Simulation summary

formula, symmetry, theory, bandgap at T = 300 K calculated with r²SCAN+rVV10 [eV]
ordered Mg0.5Cd0.5Te0.5Se0.5, R3m, DFT-r2SCAN, 1.28